Computed values

When Fe5Ni2(001) surface (I4/mmm) is calculated with the study of adsorption in BEEF-vdW (on RPBE's structures), the BEEF-vdW error estimate for E_ads(O) is 0.18 eV.